Simulation summary

formula	symmetry	theory	result
H4 Mn4 Sn1 Ti5	Cmmm	r2SCAN meta-GGA	cell volume V 342.2 Å³; number of formula units Z 2
H2 Lu1 O2 S2 Y1	Pm	HSE06 hybrid DFT	volume of the unit cell (Z = 1) 121.1 Å³
C2 Fe3 Ni3 Zn2	Fmmm	r2SCAN+rVV10	unit cell volume (Z = 4) 428.2 Å³
F1 Fe1 O3 Ti1	Cc	r2SCAN+U	conventional cell volume (Z = 4) 259.0 Å³
ScIn2S4	Imma	PET-MAD-S 1.6 (machine-learned potential)	cell volume (Z = 4) 659.4 Å³
Cs6 Pt1 S2	P-3m1	r2SCAN+rVV10	unit-cell volume 390.7 Å³; number of atoms in the cell 9
Cl6 Pd1 S2	P-1	rVV10	unit cell volume (Z = 1) 226.9 Å³
Zn2SeTe	P-4m2	r2SCAN+D4	cell volume V 101.2 Å³; number of formula units Z 1